According to BEEF-vdW, Co$_{3}$LuB$_{2}$ (P6/mmm) has a unit-cell volume of 64.50 Å³ and a number of atoms in the cell of 6.

At the r2SCAN meta-GGA level, BaMn2NAs (I4mm) (remark: doubtful) shows a unit-cell volume (10 atoms) of 169.0 Å³.

At the HSE06 hybrid DFT level, Nb$_{3}$Ra$_{2}$RbO$_{10}$ (P1) shows a unit-cell volume (Z = 1) of 241.1 Å³ and a volume per atom of 15.07 Å³.

According to r2SCANh, CsGeB$_{3}$O$_{7}$ (Pna2$_{1}$) has a unit-cell volume of 659.5 Å³, a number of formula units Z of 4 and a volume per atom of 13.74 Å³.